First-principles data

[PBEsol] cesium zirconium chloride (Cs₂ZrCl₆) (P-3m1, trigonal): conventional cell volume = 271.5 Å³, number of atoms in the cell = 9
[PBEsol] LiFeSe₂ (I-42d, tetragonal) (remark: not the ground state): conventional cell volume (16 atoms) = 333.8 Å³